First-principles data

At the hybrid DFT (HSE06) level, Sr on Hf's site next to a vacancy of O in monoclinic HfO2 (space group P21/c) (remark: the host may rearrange around Sr_Hf(0)) shows a binding energy of the complex for neutral pair from neutral constituents (isolated defects minus complex) of 7.21 eV.